DFT results

AgCrZrS4 (P2/m) was studied in r2SCAN, where its splitting between the top valence band and the next same-spin band equals 0.08 eV.